Calculations on Sn2Si (space group Imm2) with r²SCAN yield a magnetic moment per atom of 0.00 Bohr magnetons per atom.
Calculations on BaSr3Bi2O (space group I4mm) with r2SCAN+rVV10 yield an incompressibility of 38 GPa.
With HSE06, we obtain for AgAuO2 (space group Cmcm, no. 63) (on the lattice of NaAuO2) a computed minimum direct band gap of 2.309 eV.
Calculations on Hf5Zn4Al (space group P4/mmm, no. 123) with r²SCAN yield an incompressibility of 124 GPa.
Calculations on a Mg atom occupying a Sc lattice site in NH4ScAs2O7 (space group P2_1/c, no. 14) with HSE06 (remark: further charges may be stable; The perfect crystal gains by a distortion that a defect or a carrier set off in another calculation, so it is probably unstable at 0 K, and these numbers are for the undistorted form) yield a (0/+) defect level above the top of the valence band of 0.81 eV, a (0/+) defect level below the bottom of the conduction band of 5.08 eV, a (-/0) defect level above the top of the valence band of 0.97 eV and a (-/0) defect level below the bottom of the conduction band of 4.92 eV.
With r2SCAN+rVV10, we obtain for BaCdSb2 (space group I4/mmm, no. 139) an ε′(633 nm) of 8.7 and an imaginary part of the dielectric function at 633 nm of 4.8.
Calculations on Ti8AlSb2 (space group C2/m) with r²SCAN yield a largest on-site spin moment (sphere-integrated) of 0.84 μB.
Calculations on K2Ca(SO4)2·H2O (space group P21/m) with r²SCAN yield a hole effective mass along the b axis of 16 mₑ and a hole effective mass along [100] of 25 mₑ.
With HISS, we obtain for BaZnGe (space group P6_3/mmc, no. 194) a density of states within about 0.2 eV of the Fermi energy of 0.096 states/eV per atom.
With r²SCAN, we obtain for Ca2LaRuO6 (space group P2_1/c, no. 14) an incompressibility of 133 GPa.
With r2SCAN with HSE06 band edges, we obtain for Ti on Ta's site in SrLaMgTaO6 (space group Pc) a PL FWHM (300 K, electron capture, initial charge 0) of 0.65 eV.
Calculations on BaLa5S8 (space group I-4, no. 82) with r²SCAN yield a mean Bader effective charge Q_B of Ba of 1.40 e, a mean Bader effective charge Q_B of La of 1.85 e and a mean Bader effective charge Q_B of S of -1.33 e.
With GGA-PBEsol, we obtain for Sc2MnPt9 (space group I4/mmm, no. 139) (I4/mmm order with 56% unlike pairs) a magnetic moment per atom of 0.32 Bohr magnetons per atom.
With r²SCAN, we obtain for NiRhCuAl (space group F-43m, no. 216) a Fermi-level DOS projected onto Ni 3d orbitals (per eV per Ni atom) of 0.49, a Fermi-level DOS projected onto Rh 4d orbitals (per eV per Rh atom) of 0.45, a Fermi-level DOS projected onto Cu 3d orbitals (per eV per Cu atom) of 0.15 and a Fermi-level DOS projected onto Al 3p orbitals (per eV per Al atom) of 0.12.
With r²SCAN, we obtain for Ti7Cu (space group I4/mmm) a density of states within about 0.2 eV of the Fermi energy of 1.298 states/eV per atom.
Calculations on CuInBi (space group P6_3mc, no. 186) with GGA-PBEsol yield a cell volume per atom of 23.2 Å³ per atom.
Calculations on Y2O2BrI (space group P4mm, no. 99) with HLE17 yield a computed E_g of 4.15 eV.
With PBEsol+DMFT, we obtain for RhClI2 (space group C2/m, no. 12) a largest screened d-shell local moment in the paramagnetic phase of 0.000 μB and a max. d-shell μ_inst of 1.134 μB.
With HSE06, we obtain for C9H6O4Zn (space group P2_1/c, no. 14) a computed direct gap E_g^dir of 4.28 eV and a computed E_gap with SO coupling of 3.99 eV.
Calculations on Ti5Mn4Cu (space group P4/mmm, no. 123) with r²SCAN yield a cell volume per atom of 13.7 Å³ per atom.
Calculations on Ag4LaY (space group F-43m, no. 216) with HSE06 yield a lowest optical phonon frequency at Γ (imaginary shown as negative) of 61.58 cm-1.
Calculations on RbSb2Se4(110) (space group P-1, no. 2) (10.6 Å film) with GGA-PBEsol yield a valence band maximum below the vacuum level of 4.47 eV.
Calculations on Mg5Pd6Zn (space group Immm, no. 71) with r²SCAN yield a principal EFG component V_zz at the Zn site of -0.49 ×10²¹ V/m², an EFG asymmetry parameter η at the Zn site of 0.51, a Zn NQCC (absolute value) of 1.43 MHz and a highest Zn NQR frequency of 0.411 MHz.
With SCAN0, we obtain for TlPbGeO3F (space group P-6m2, no. 187) (at 5 GPa) a computed minimum direct band gap of 4.783 eV.